Q: What does r²SCAN+rVV10, harmonic give for Tb5Te7 (C2/m)?
A: The lowest phonon among the waves that double the cell (negative if imaginary) by r2SCAN is 21 cm⁻¹, the highest phonon at Γ without the LO shift by r2SCAN is 167 cm⁻¹, the lowest optical phonon at Γ (negative if imaginary) by r2SCAN is 28 cm⁻¹, the mean phonon frequency by r2SCAN is 99 cm⁻¹, the zero-point energy by r2SCAN is 18.3 meV per atom and the ratio of the lowest phonon gap's upper edge to its lower (1 if there is no gap) by r2SCAN is 1.